[r2SCAN] CdCl2Cs2O6V2 (Cm, #8): mean electron effective mass = 13.00 m_e
[r2SCAN] Al2Pt9W (P4/mmm, #123): permittivity at 633 nm (ε1) = 12, permittivity at 633 nm (ε2) = 39